Simulation summary

| crystal | space group | measured | theory | remark | result |
|---|---|---|---|---|---|
| Na3InBr4 | P2/c | - | r2SCAN+rVV10 | - | hull distance 40 meV per atom; cohesive energy (E_coh) 2.99 eV atom⁻¹; crystallographic density Dx 3.69 g/cm3 |
| RbAg2VBr8 | P-1 | - | r2SCAN+rVV10 | - | hull distance 43 meV per atom; cohesive energy (E_coh) 2.85 eV atom⁻¹; crystallographic density Dx 4.82 g/cm3 |
| C12H8CdN2O5 | P-1 | - | r2SCAN+rVV10 | - | hull distance 183 meV per atom; cohesive energy (E_coh) 5.28 eV atom⁻¹; crystallographic density Dx 2.27 g/cm3 |
| ordered Mg0.5Zn0.5Se | P3m1 | - | r2SCAN+rVV10 | - | hull distance 33 meV per atom; cohesive energy (E_coh) 3.34 eV atom⁻¹; crystallographic density Dx 4.24 g/cm3 |
| Pb2O3 | Pnma | Pb2O3 (P21/c): density = 10.05 g/cm³ (298 K), formation enthalpy = -491.7 kJ/mol, or -1.019 eV/atom (298 K) | DFT (r2SCAN) | - | hull distance 59 meV per atom; cohesive energy (E_coh) 3.88 eV atom⁻¹; crystallographic density Dx 10.24 g/cm3; formation enthalpy with spin-orbit coupling -0.930 eV atom⁻¹ |
| Rb3MgCd2Br9 | P-3m1 | - | r2SCAN+rVV10 | - | hull distance 43 meV per atom; cohesive energy (E_coh) 2.90 eV atom⁻¹; crystallographic density Dx 4.29 g/cm3 |
| SbICl6 | P-1 | - | r2SCAN+rVV10 | - | hull distance 38 meV per atom; cohesive energy (E_coh) 2.23 eV atom⁻¹; crystallographic density Dx 3.03 g/cm3; formation enthalpy with spin-orbit coupling -0.715 eV atom⁻¹ |
| CsKCd2P2 | P-3m1 | - | r2SCAN+rVV10 | - | hull distance 21 meV per atom; cohesive energy (E_coh) 2.37 eV atom⁻¹; crystallographic density Dx 4.30 g/cm3 |
| SrZrSi2O7 | P2_1/c | - | DFT (r2SCAN) | - | hull distance 9 meV per atom; cohesive energy (E_coh) 6.68 eV atom⁻¹; crystallographic density Dx 3.91 g/cm3 |
| TlWSbO6 | Ima2 | - | DFT (r2SCAN) | - | hull distance 0.0 meV per atom; cohesive energy (E_coh) 5.13 eV atom⁻¹; crystallographic density Dx 7.35 g/cm3; formation enthalpy with spin-orbit coupling -1.803 eV atom⁻¹ |
| Na6Mg(SO4)4 | P2_1/c | density = 2.7 g/cm³ (vanthoffite) | DFT (r2SCAN) | - | hull distance 0.0 meV per atom; cohesive energy (E_coh) 4.44 eV atom⁻¹; crystallographic density Dx 2.73 g/cm3 |
| Rb3Tb3NpS8 | R-3m | - | r2SCAN+rVV10 | 4f levels left out | hull distance 20 meV per atom; crystallographic density Dx 4.71 g/cm3; net magnetic moment excluding 4f moments 0.00 μB per formula unit; formation enthalpy with spin-orbit coupling -2.095 eV atom⁻¹ |
| Tl2PbUBr8 | P-1 | - | r2SCAN+U | - | hull distance 42 meV per atom; crystallographic density Dx 5.29 g/cm3 |
| BaScReO6 | P312 | - | DFT (r2SCAN) | - | hull distance 66 meV per atom; cohesive energy (E_coh) 6.14 eV atom⁻¹; crystallographic density Dx 5.55 g/cm3; formation enthalpy with spin-orbit coupling -2.723 eV atom⁻¹ |
| C11H14N2O6S | P2_1 | - | r2SCAN+rVV10 | - | hull distance 210 meV per atom; cohesive energy (E_coh) 4.74 eV atom⁻¹; crystallographic density Dx 1.54 g/cm3 |
| NaTl3In2Br6 | C2/m | - | r2SCAN+rVV10 | - | hull distance 47 meV per atom; cohesive energy (E_coh) 2.84 eV atom⁻¹; crystallographic density Dx 5.53 g/cm3; formation enthalpy with spin-orbit coupling -0.932 eV atom⁻¹ |
| Sr2BN2Cl | Pnma | Sr2BN2Cl (orthorhombic): density = 3.501 g/cm³ (X-ray density) | DFT (r2SCAN) | - | hull distance 0.0 meV per atom; cohesive energy (E_coh) 5.15 eV atom⁻¹; crystallographic density Dx 3.46 g/cm3 |
| K3Sr(PO4)2 | C2/m | - | DFT (r2SCAN) | - | hull distance 69 meV per atom; cohesive energy (E_coh) 4.94 eV atom⁻¹; crystallographic density Dx 2.99 g/cm3 |
| Cs2BaNp2S7 | I4/mmm | - | r2SCAN+rVV10 | - | hull distance 70 meV per atom; cohesive energy (E_coh) 4.64 eV atom⁻¹; crystallographic density Dx 4.95 g/cm3; formation enthalpy with spin-orbit coupling -1.703 eV atom⁻¹ |
| Ca4GeS5 | I4 | - | DFT (r2SCAN) | - | hull distance 54 meV per atom; cohesive energy (E_coh) 4.68 eV atom⁻¹; crystallographic density Dx 2.86 g/cm3 |
| C12H11ClFeO | P2_1 | - | r2SCAN+rVV10 | - | hull distance 239 meV per atom; cohesive energy (E_coh) 4.97 eV atom⁻¹; crystallographic density Dx 1.72 g/cm3 |
| ZrBrCl2 | Amm2 | - | r2SCAN+rVV10 | - | hull distance 12 meV per atom; cohesive energy (E_coh) 4.45 eV atom⁻¹; crystallographic density Dx 3.57 g/cm3 |
| C2H6N4NaO4P | C2/c | - | r2SCAN+rVV10 | - | hull distance 38 meV per atom; cohesive energy (E_coh) 4.57 eV atom⁻¹; crystallographic density Dx 2.00 g/cm3 |
| KAg5S3 | P-62c | - | DFT (r2SCAN) | - | hull distance 0.0 meV per atom; cohesive energy (E_coh) 3.08 eV atom⁻¹; crystallographic density Dx 5.49 g/cm3 |